DFT results

DFT (r2SCAN) run on Ba2CdIrO6 (space group Fm-3m, #225) finished: VB1–VB2 splitting in the spin channel of the VBM = 0.00 eV
r²SCAN+U run on quadruple perovskite LaCu3Fe4O12 finished: VB1–VB2 splitting in the spin channel of the VBM = 0.00 eV
DFT (r2SCAN) run on Fr2AmO4 (space group I4/mmm, #139) finished: VB1–VB2 splitting in the spin channel of the VBM = 0.15 eV
r²SCAN+U run on MgCo4O8 (space group C2, #5) finished: VB1–VB2 splitting in the spin channel of the VBM = 0.00 eV